At the r²SCAN+U level, U2KCs2Si4O14 (space group P2/m, #10) shows a density ρ of 4.86 g/cm3. According to r²SCAN, Co3Ni (space group P63/mmc) has a density ρ of 9.23 g/cm3, a crystal binding energy relative to isolated atoms of 4.70 eV per atom and a total density of states (TDOS) at E_F of 0.50 per eV per atom. According to r²SCAN, Zr2AuIn2 (space group P-4m2) has a density ρ of 9.04 g/cm3, an energy above the convex hull of competing phases of 16 meV/atom, a crystal binding energy relative to isolated atoms of 4.45 eV per atom and a total density of states (TDOS) at E_F of 0.25 per eV per atom. At the r²SCAN+rVV10 level, Y5SbTe4 (space group I4/m) shows a density ρ of 6.15 g/cm3, an energy above the convex hull of competing phases of 15 meV/atom, a crystal binding energy relative to isolated atoms of 5.00 eV per atom and a total density of states (TDOS) at E_F of 0.54 per eV per atom. At the a learned potential level, amorphous Te43As27Ge20Si10 shows a density ρ of 4.891 g/cm3, an atomic density (N) of 31.867 atoms/nm³ and an average coordination of 2.920. According to GGA-PBEsol, AlIn2P3 (space group C2/m, #12) has a density ρ of 5.072 g/cm3, a mean nearest-neighbour (NN) spacing of 2.514 Å, a lattice constant a of 5.983 Å, a unit cell dimension b of 4.557 Å, a c lattice constant of 8.526 Å and a conventional unit-cell parameter β of 100.1 °. At the r²SCAN level, ordered NiSn0.5Ge1.5 (space group Pn-3m, #224) shows a density ρ of 7.588 g/cm3, a mean nearest-neighbour (NN) spacing of 2.527 Å, a lattice constant a of 5.835 Å, an average distance between Sn and its 4 nearest neighbours of 2.527 Å and an average distance between Ge and its 4 nearest neighbours of 2.527 Å. At the r²SCAN level, WTiN3 (space group C2/m, #12) shows a density ρ of 8.29 g/cm3, a crystal binding energy relative to isolated atoms of 6.38 eV per atom and a total density of states (TDOS) at E_F of 0.25 per eV per atom. In the lab, GeO2 (rutile structure, P42/mnm) shows a density of 6.279 g/cm³ (298 K). According to r²SCAN, tetragonal germania (no spin) has a density ρ of 6.17 g/cm3. In experiments on ZrV2O7 (cubic, Pa-3), the density is 3.0223 g/cm³ (ceramic, 300 K, XRD Rietveld refinement). According to r²SCAN, zirconium vanadate (space group C2/c, #15) has a density ρ of 2.50 g/cm3, an energy above the convex hull of competing phases of 23 meV/atom and a crystal binding energy relative to isolated atoms of 6.36 eV per atom. At the r²SCAN level, Al5P3As2 (space group R3m) shows a density ρ of 2.923 g/cm3, a mean nearest-neighbour (NN) spacing of 2.392 Å, a lattice constant a of 3.930 Å, a c lattice constant of 48.14 Å and a mean distance between the arsenic site and the 4 closest atoms of 2.433 Å. At the r²SCAN+rVV10 level, ordered Ta0.5Nb0.5S1.75Se0.25 (space group P3m1, #156) shows a density ρ of 5.937 g/cm3, a mean nearest-neighbour (NN) spacing of 2.482 Å, a lattice constant a of 3.387 Å, a c lattice constant of 23.96 Å and a mean distance between the niobium site and the 6 closest atoms of 2.479 Å. At the r²SCAN level, PtMn3Ti4 (space group Pmmm, #47) shows a density ρ of 8.27 g/cm3. At the r²SCAN+rVV10 level, amorphous Al0.5Si0.5O1.55N0.13 (remark: a learned potential made the glass) shows a density ρ of 2.71 g/cm3. According to r²SCAN+rVV10, CdPbSiS4 (space group Fdd2, #43) has a density ρ of 4.78 g/cm3, an energy above the convex hull of competing phases of 2 meV/atom and a crystal binding energy relative to isolated atoms of 3.85 eV per atom. According to r²SCAN+rVV10, Cs2SrSb4O12 (space group R-3) has a density ρ of 5.37 g/cm3, an energy above the convex hull of competing phases of 14 meV/atom and a crystal binding energy relative to isolated atoms of 4.51 eV per atom. At the r²SCAN level, AlNiTa (space group Imma, #74) shows a density ρ of 10.7 g/cm3. At the r²SCAN level, rock-salt neodymium monoxide shows a density ρ of 8.38 g/cm3, an energy above the convex hull of competing phases of 65 meV/atom and a total density of states (TDOS) at E_F of 0.39 per eV per atom. At the r²SCAN level, La2MgNi4Sb3 (space group P-4m2) shows a density ρ of 7.56 g/cm3. When YTaO4 (phase not stated) is measured, the density is 7.5 g/cm³ (Nb-activated phosphor). According to r²SCAN+rVV10, YTaO4 (space group I41/amd) has a density ρ of 6.38 g/cm3, an energy above the convex hull of competing phases of 168 meV/atom and a crystal binding energy relative to isolated atoms of 7.46 eV per atom. At the r²SCAN+rVV10 level, CrGeV2O6 (space group R3, #146) shows a density ρ of 5.45 g/cm3, an energy above the convex hull of competing phases of 53 meV/atom and a crystal binding energy relative to isolated atoms of 5.83 eV per atom. At the r²SCAN level, RuGe2 (space group C2/m, #12) shows a density ρ of 8.75 g/cm3, an energy above the convex hull of competing phases of 46 meV/atom, a crystal binding energy relative to isolated atoms of 4.90 eV per atom and a total density of states (TDOS) at E_F of 0.16 per eV per atom. At the r²SCAN level, pseudobrookite TiSc2O5 shows a density ρ of 3.62 g/cm3 and a crystal binding energy relative to isolated atoms of 7.02 eV per atom. At the r²SCAN level, ordered In0.4Ga0.2Al0.4As (space group I-4m2, #119) shows a density ρ of 4.842 g/cm3, a mean nearest-neighbour (NN) spacing of 2.503 Å, a lattice constant a of 4.129 Å, a c lattice constant of 29.29 Å and a mean distance between the arsenic site and the 4 closest atoms of 2.533 Å. At the r²SCAN+rVV10 level, amorphous Sb40Se36Ge24 (remark: a learned potential made the glass) shows a density ρ of 5.311 g/cm3, an elastic modulus of 27.823 GPa, a mean coordination number ⟨r⟩ of 2.937, an avg. bond length of 2.640 Å and a formation energy E_f of -0.041 eV per atom. As measured, Ta2Sn2O7 (sukulaite, Fd-3m) has a density of 8.33 g/cm³ (synthetic). According to r²SCAN, Ta2Sn2O7 (space group P2/c, #13) has a density ρ of 6.89 g/cm3, an energy above the convex hull of competing phases of 34 meV/atom and a crystal binding energy relative to isolated atoms of 6.31 eV per atom. According to r²SCAN+rVV10, amorphous Ge42Te29Se22As7 (remark: a learned potential made the glass) has a density ρ of 5.092 g/cm3, an elastic modulus of 25.345 GPa, a mean coordination number ⟨r⟩ of 2.927, an avg. bond length of 2.574 Å and a formation energy E_f of -0.010 eV per atom. At the r²SCAN level, SrMgBi2 (space group I4/mmm) shows a density ρ of 6.84 g/cm3, an energy above the convex hull of competing phases of 18 meV/atom, a crystal binding energy relative to isolated atoms of 2.74 eV per atom and a total density of states (TDOS) at E_F of 0.21 per eV per atom. According to r²SCAN+rVV10, amorphous Ta80Hf13Sc7 oxide (remark: a learned potential made the glass) has a density ρ of 7.53 g/cm3. At the r²SCAN level, spinel CoNi2O4 (space group Fd-3m, #227) shows a density ρ of 5.95 g/cm3, an energy above the convex hull of competing phases of -27 meV/atom, a crystal binding energy relative to isolated atoms of 4.86 eV per atom and a total density of states (TDOS) at E_F of 0.27 per eV per atom. According to r²SCAN, CoBaN (space group Pnma, #62) has a density ρ of 5.73 g/cm3, an energy above the convex hull of competing phases of -68 meV/atom, a crystal binding energy relative to isolated atoms of 4.40 eV per atom and a total density of states (TDOS) at E_F of 0.04 per eV per atom. Measurements on SiC (2H wurtzite, P63mc) find a density of 3.2 g/cm³ (single crystal, X-ray density, X-ray diffraction). Measurements on SiC (phase not stated) find a cohesive energy of 1230 kJ/mol (298 K, enthalpy of atomization at 25 C). According to r²SCAN, silicon carbide (space group P-3m1, #164) has a density ρ of 3.12 g/cm3 and a crystal binding energy relative to isolated atoms of 6.24 eV per atom.